Calculated properties

Cs2Al2P2S [C2/m, No. 12] by r2SCAN meta-GGA -> lowest optical phonon at the zone centre (negative if imaginary) 51.24 cm⁻¹, mean lattice thermal conductivity at 300 K 2.823 W/(m K), mean lattice thermal conductivity at 300 K with a single isotope of each element 2.828 W/(m K)